Computed values

Q: What does r²SCAN+SOC give for Sr2GeN2 (Cmce) (remark: The undoped crystal's own electrons and holes change the coefficient by 10 μV/K or more up to 10²⁰ per cm³ at 300 K, up to 10²⁰ at 600 K and up to 10²⁰ at 900 K, and the second set's often at heavier doping and lower temperature too. Those values, of which some even have their sign reversed, hang on the overlap, and on giving electrons and holes the same relaxation time. r2SCAN can close a real gap. HSE06 gives these bands a gap of 0.01 eV)?
A: The equilibrium electron-hole pair density of the undoped crystal at 300 K is 3.7e+19 cm^-3, the equilibrium electron-hole pair density of the undoped crystal at 600 K is 9.1e+19 cm^-3 and the equilibrium electron-hole pair density of the undoped crystal at 900 K is 1.6e+20 cm^-3.

Task: estimate the r2SCAN result for SrScIn2 (P4/mmm).
Answer: spectral extent of optical hyperbolicity 0.00 eV and mean ε2 over 800–2500 nm (interband only, no Drude term) 22

Task: estimate the r²SCAN+SOC result for holes in the valence band of Cd3Se2S (Cc).
Answer: peak relaxation-time-normalized power factor at 300 K 8.6 ×10¹⁰ W/(m K² s), peak relaxation-time-normalized power factor at 600 K 28 ×10¹⁰ W/(m K² s) and peak relaxation-time-normalized power factor at 900 K 48 ×10¹⁰ W/(m K² s)

Task: estimate the PET-OMat-S (machine-learned potential) result for ordered Y2In1.5Ga0.5Se (Pm) (uniaxially strained by +1.6% along [010]).
Answer: V/N 25.6 Å^3/atom